Y3Ga2 in P4/mbm was studied in r2SCAN, where its electronic DOS at the Fermi energy equals 0.77 per eV per atom.

Sr2Pt5Au5 in Pmmm was studied in r2SCAN, where its electronic DOS at the Fermi energy equals 0.38 per eV per atom.

Al₂Pd₂NiMnTi₂ in P-4m2 was studied in r2SCAN, where its electronic DOS at the Fermi energy equals 0.46 per eV per atom.

Within r2SCAN, Ru₂FeHf₃ in P4/mmm is found to have an electronic DOS at the Fermi energy of 0.24 per eV per atom.

Within r2SCAN, AgPtPd₃ in C2/m is found to have an electronic DOS at the Fermi energy of 1.09 per eV per atom.

Ti₆C₂O₃N in C2/m was studied in r2SCAN, where its electronic DOS at the Fermi energy equals 0.43 per eV per atom.

PaTh₃Se₄ in I4/mmm was studied in r2SCAN+rVV10, where its electronic DOS at the Fermi energy equals 0.86 per eV per atom.

Within r2SCAN, PtNi₂Zr₅ in I4/mcm is found to have an electronic DOS at the Fermi energy of 1.09 per eV per atom.

Within r2SCAN, Mg₂ScSr in P4/mmm is found to have an electronic DOS at the Fermi energy of 0.88 per eV per atom.

Cr₂Tl₃SbSe₆ in C2/m was studied in r2SCAN+rVV10, where its electronic DOS at the Fermi energy equals 0.081 per eV per atom.

Within r2SCAN, Al₂Pt₆B in Fm-3m is found to have an electronic DOS at the Fermi energy of 0.46 per eV per atom.

VCr3Ir4 in I4/mmm was studied in r2SCAN, where its electronic DOS at the Fermi energy equals 0.78 per eV per atom.

Within r2SCAN+rVV10, CeTl₃Sb₂S₆ in C2/m is found to have an electronic DOS at the Fermi energy of 0.037 per eV per atom.

Within r2SCAN, ordered Ti₃In₀.₅Al₀.₅ in P-6m2 is found to have an electronic DOS at the Fermi energy of 0.42 per eV per atom.

Within r2SCAN+rVV10, PtIr₃La₈Te₄ in R-3m is found to have an electronic DOS at the Fermi energy of 0.79 per eV per atom.

Ga₂FeTa₃Hf₃ in P-62m was studied in r2SCAN, where its electronic DOS at the Fermi energy equals 0.63 per eV per atom.

Ga₄La in Imma was studied in r2SCAN, where its electronic DOS at the Fermi energy equals 0.42 per eV per atom.

BiRhSbO6 in P-31c was studied in r2SCAN, where its electronic DOS at the Fermi energy equals 0.50 per eV per atom.

Within r2SCAN, Ga₄CaLi in P-6m2 is found to have an electronic DOS at the Fermi energy of 0.37 per eV per atom.

NiIr2Cu in P4mm was studied in r2SCAN, where its electronic DOS at the Fermi energy equals 0.92 per eV per atom.

Cu₄Nb₃Si₄ in Immm was studied in r2SCAN, where its electronic DOS at the Fermi energy equals 0.34 per eV per atom.

Within r2SCAN, CuNi₃Ca₂Si₄ in P-4m2 is found to have an electronic DOS at the Fermi energy of 0.46 per eV per atom.

Ir₂EuGe₂ in I4/mmm was studied in r2SCAN, where its electronic DOS at the Fermi energy equals 0.47 per eV per atom.

Within r2SCAN, Zn₈AgCu₂ in C2/m is found to have an electronic DOS at the Fermi energy of 0.20 per eV per atom.

GaNiTa₄ in I422 was studied in r2SCAN, where its electronic DOS at the Fermi energy equals 0.91 per eV per atom.

Within r2SCAN, Y2AsO in R-3m is found to have an electronic DOS at the Fermi energy of 0.36 per eV per atom.

Within r2SCAN, Ag₈Te₂S in C2/m is found to have an electronic DOS at the Fermi energy of 0.29 per eV per atom.

Within r2SCAN, TmTiGe in P4/nmm is found to have an electronic DOS at the Fermi energy of 0.39 per eV per atom.

HfRh₂Ge in Cmcm was studied in r2SCAN, where its electronic DOS at the Fermi energy equals 0.50 per eV per atom.

Zr2IrGa3 in Cm was studied in r2SCAN, where its electronic DOS at the Fermi energy equals 0.54 per eV per atom.

GaAu₄Sb in P-1 was studied in r2SCAN, where its electronic DOS at the Fermi energy equals 0.35 per eV per atom.

Within r2SCAN, Ti₄C₃ in C2/m is found to have an electronic DOS at the Fermi energy of 0.37 per eV per atom.